At the r2SCAN+rVV10 level, amorphous Ti39Y35Zr26 oxide (remark: a learned potential made the glass; this method failed its lab check; its conductivities tend to be low) shows a k_AF (T = 600 K) of 1.17 W/mK.